First-principles data

| compound | space group | method | number of electrons in occupied 4s states per Ga atom | normalized first moment of the occupied Ga 4s projected density of states about EF [eV] | number of electrons in occupied 4p states per Ga atom | normalized first moment of the occupied Ga 4p projected density of states about EF [eV] |
|---|---|---|---|---|---|---|
| La5CuGa4 | P4/mmm | r2SCAN | 1.2 | -5.85 | 1.9 | -1.39 |